Calculated properties

[DFT-r2SCAN] Li2IrPtCd2In2 [P-4m2]: interband ε2 (0.5 eV) = 41, interband ε2 (0.75 eV) = 35, interband ε2 (1 eV) = 23, interband ε2 (1.25 eV) = 13, interband ε2 (1.5 eV) = 7.5, interband ε2 (2 eV) = 6.7
[DFT-r2SCAN] ZrPdCu [I4mm]: interband ε2 (3 eV) = 15, interband ε2 (5 eV) = 15
[DFT-r2SCAN] SrPd2Sn2 [C2/m]: interband ε2 (3 eV) = 7.3, interband ε2 (5 eV) = 5.9
[DFT-r2SCAN] YZrAl4 [F-43m]: interband ε2 (0.5 eV) = 41, interband ε2 (0.75 eV) = 32, interband ε2 (1 eV) = 28, interband ε2 (1.25 eV) = 31, interband ε2 (1.5 eV) = 34, interband ε2 (2 eV) = 36
[DFT-r2SCAN] LaPd2In [P6_3/mmc]: interband ε2 (0.5 eV) = 72, interband ε2 (0.75 eV) = 34, interband ε2 (1 eV) = 20, interband ε2 (1.25 eV) = 14, interband ε2 (1.5 eV) = 13, interband ε2 (2 eV) = 5.9
[DFT-r2SCAN] CuZn2MnS4 [I-42m]: interband ε2 (3 eV) = 2.4, interband ε2 (5 eV) = 4.8
[DFT-r2SCAN] Hf2Ge [I4/mcm]: interband ε2 (0.5 eV) = 37, interband ε2 (0.75 eV) = 24, interband ε2 (1 eV) = 20, interband ε2 (1.25 eV) = 19, interband ε2 (1.5 eV) = 19, interband ε2 (2 eV) = 15
[DFT-r2SCAN] Ti6SnBi [Pm-3]: interband ε2 (3 eV) = 13, interband ε2 (5 eV) = 7.8
[r²SCAN+rVV10] FrNbTe3 [P6_3mc]: interband ε2 (0.5 eV) = 5.7, interband ε2 (0.75 eV) = 7.0, interband ε2 (1 eV) = 15, interband ε2 (1.25 eV) = 20, interband ε2 (1.5 eV) = 11, interband ε2 (2 eV) = 6.2
[DFT-r2SCAN] MgPdAgGe [F-43m]: interband ε2 (3 eV) = 15, interband ε2 (5 eV) = 5.2
[DFT-r2SCAN] Ta4V2Si5 [Ibam]: interband ε2 (3 eV) = 16, interband ε2 (5 eV) = 11
[DFT-r2SCAN] Ni4Al3Si [P4/mmm]: interband ε2 (0.5 eV) = 35, interband ε2 (0.75 eV) = 12, interband ε2 (1 eV) = 6.4, interband ε2 (1.25 eV) = 4.8, interband ε2 (1.5 eV) = 5.9, interband ε2 (2 eV) = 9.9
[DFT-r2SCAN] Tm6Ni2Sn [Immm]: interband ε2 (3 eV) = 13, interband ε2 (5 eV) = 6.1
[DFT-r2SCAN] Ti5Rh4Cu [P4/mmm]: interband ε2 (3 eV) = 17, interband ε2 (5 eV) = 12
[DFT-r2SCAN] V3Mo3Al2 [R32]: interband ε2 (3 eV) = 24, interband ε2 (5 eV) = 12
[DFT-r2SCAN] EuYbSn [P6_3/mmc]: interband ε2 (0.5 eV) = 25, interband ε2 (0.75 eV) = 24, interband ε2 (1 eV) = 18, interband ε2 (1.25 eV) = 18, interband ε2 (1.5 eV) = 17, interband ε2 (2 eV) = 18
[r²SCAN+rVV10] CdSnBi2 [Fm-3m]: interband ε2 (3 eV) = 11, interband ε2 (5 eV) = 1.9
[DFT-r2SCAN] Ce2WMoN6 [P2_1/c]: interband ε2 (0.5 eV) = 35, interband ε2 (0.75 eV) = 23, interband ε2 (1 eV) = 20, interband ε2 (1.25 eV) = 15, interband ε2 (1.5 eV) = 8.3, interband ε2 (2 eV) = 14
[DFT-r2SCAN] Ba3Zn4Al4 [I-43m]: interband ε2 (3 eV) = 13, interband ε2 (5 eV) = 3.4
[DFT-r2SCAN] TiRh2 [Pnma]: interband ε2 (3 eV) = 33, interband ε2 (5 eV) = 10
[DFT-r2SCAN] MnN [P63/mmc]: interband ε2 (0.5 eV) = 60, interband ε2 (0.75 eV) = 35, interband ε2 (1 eV) = 24, interband ε2 (1.25 eV) = 18, interband ε2 (1.5 eV) = 15, interband ε2 (2 eV) = 13
[DFT-r2SCAN] Ba2MgPt4Ga3 [P-4m2]: interband ε2 (0.5 eV) = 68, interband ε2 (0.75 eV) = 49, interband ε2 (1 eV) = 31, interband ε2 (1.25 eV) = 23, interband ε2 (1.5 eV) = 16, interband ε2 (2 eV) = 15
[DFT-r2SCAN] BaZn2Ge2 [I4/mmm]: interband ε2 (3 eV) = 12, interband ε2 (5 eV) = 6.6
[DFT-r2SCAN] La2Rh2Ga [C2/c]: interband ε2 (0.5 eV) = 78, interband ε2 (0.75 eV) = 48, interband ε2 (1 eV) = 33, interband ε2 (1.25 eV) = 28, interband ε2 (1.5 eV) = 25, interband ε2 (2 eV) = 19